{"compound": "LaAu5Al2", "space_group": "Immm", "method": "r²SCAN", "states at the Fermi level [per eV per atom]": 0.36}
{"compound": "Nb2Cr3Al", "space_group": "R-3m", "method": "r²SCAN", "states at the Fermi level [per eV per atom]": 0.54}
{"compound": "Ti3VC4", "space_group": "I4/mmm", "method": "r²SCAN", "states at the Fermi level [per eV per atom]": 0.29}
{"compound": "Y3RhPt2AlSn2", "space_group": "Amm2", "method": "r²SCAN", "states at the Fermi level [per eV per atom]": 0.47}
{"compound": "AcRh2Si", "space_group": "Cmcm", "method": "r²SCAN", "states at the Fermi level [per eV per atom]": 0.43}
{"compound": "LiEu4B3N6", "space_group": "Im-3m", "method": "r²SCAN", "states at the Fermi level [per eV per atom]": 0.10}
{"compound": "Ra4LuMn3O12", "space_group": "R-3m", "method": "r2SCAN+U", "states at the Fermi level [per eV per atom]": 0.50}
{"compound": "Y2ScAlO", "space_group": "P4/mmm", "method": "r²SCAN", "states at the Fermi level [per eV per atom]": 0.71}
{"compound": "CoIrSb2", "space_group": "P-3m1", "method": "r²SCAN", "states at the Fermi level [per eV per atom]": 0.48}
{"compound": "Pa2U2Se7", "space_group": "Imm2", "method": "r²SCAN", "states at the Fermi level [per eV per atom]": 0.23}
{"compound": "YRuGa4", "space_group": "P21/m", "method": "r²SCAN", "states at the Fermi level [per eV per atom]": 0.36}
{"compound": "AgNb4S8", "space_group": "R3m", "method": "r2SCAN+rVV10", "states at the Fermi level [per eV per atom]": 0.43}